Task: estimate the HSE06 with spin–orbit coupling result for Si0.0625Ge0.9375/Si0.21875Ge0.78125 on Ge(001).
Answer: conduction band offset ΔE$_{c}$ (positive if lower in Si$_{0.0625}$Ge$_{0.9375}$) -0.042 eV, valence band offset ΔE$_{v}$ (positive if lower in Si$_{0.21875}$Ge$_{0.78125}$) 0.094 eV, theoretical E$_{g}$(Si$_{0.0625}$Ge$_{0.9375}$) 0.760 eV and theoretical E$_{g}$(Si$_{0.21875}$Ge$_{0.78125}$) 0.813 eV

Task: estimate the r²SCAN+D3(BJ) result for FeCl2F6 (R-3) (at 3 GPa).
Answer: volume 13 Å3/atom

Q: What does r²SCAN with spin–orbit coupling give for CB electrons in tetragonal calcium iridium germanide CaIr$_{2}$Ge$_{2}$ (I4/mmm) (remark: The undoped crystal's own electrons and holes change the coefficient by 10 μV/K or more up to 10²¹ per cm³ at 300 K, up to 10²¹ at 600 K and up to 10²¹ at 900 K, and the second set's often at heavier doping and lower temperature too. Those values hang on the overlap, and on giving electrons and holes the same relaxation time)?
A: The (S²σ/τ)_max at T = 300 K is 0.016 ×10¹⁰ W/(m K² s), the (S²σ/τ)_max at T = 600 K is 0.078 ×10¹⁰ W/(m K² s) and the (S²σ/τ)_max at T = 900 K is 0.20 ×10¹⁰ W/(m K² s).

Task: estimate the HSE06+D3 result for hexagonal Xe (P6$_{3}$/mmc) (4.5 GPa).
Answer: volume 42 Å3/atom

Q: What does r²SCAN+rVV10 give for orthorhombic Rb$_{7}$O$_{2}$BrCl$_{2}$ (Imm2)?
A: The magnitude of the Br quadrupole coupling constant is 8.74 MHz, the max. NQR freq. (Br) is 4.61 MHz, the Cl-site V$_{zz}$ is -0.31 ×10²¹ V/m², the EFG asymmetry (Cl) is 0.51, the magnitude of the Cl quadrupole coupling constant is 0.613 MHz and the max. NQR freq. (Cl) is 0.320 MHz.

Q: What does r²SCAN+rVV10 give for cubic Mg$_{2}$GeS$_{4}$ (Fd$\bar{3}$m)?
A: The mass density is 3.06 g/cm^3, the formation energy ΔE$_{cp}$ relative to the most competing phases is 103 meV/atom and the cohesive energy is 3.94 eV/atom.

Q: What does DFT (r2SCAN) give for Nb4CrSi3 (I4/mcm)?
A: The mean energy for a set of vacant lattice sites is 2.31 eV.

Q: What does DFT (r2SCAN) give for tetragonal RuAu$_{7}$ intermetallic (I4/mmm) (remark: doubtful: it includes the strain energy of another functional's geometry)?
A: The enthalpy of formation is 0.2 eV/atom.

Task: estimate the DFT (r2SCAN) result for monoclinic Li$_{3}$SbO$_{4}$ (P2/c) (at 300 kelvin).
Answer: median mean free path of heat carriers 36 nm, median heat-carrier speed 4.0 km/s and median heat-carrier lifetime 8.1 ps

Task: estimate the r²SCAN+rVV10 result for I4/m Ta4N5(001) on Fm-3m SrS(100) (remark: this method failed a lab check: work of separation).
Answer: separation work 0.803 J/m²

Task: estimate the r²SCAN+U+rVV10 result for monoclinic CdMnH$_{2}$F$_{8}$ (C2/m).
Answer: electron effective mass 5.50 m₀

Task: estimate the DFT (r2SCAN) result for tetragonal NbPd$_{14}$In intermetallic (P4/mmm).
Answer: Nb-site V$_{zz}$ -3.02 ×10²¹ V/m², EFG asymmetry (Nb) 0.00, magnitude of the Nb quadrupole coupling constant 23.4 MHz, max. NQR freq. (Nb) 3.90 MHz, In-site V$_{zz}$ -0.90 ×10²¹ V/m² and EFG asymmetry (In) 0.00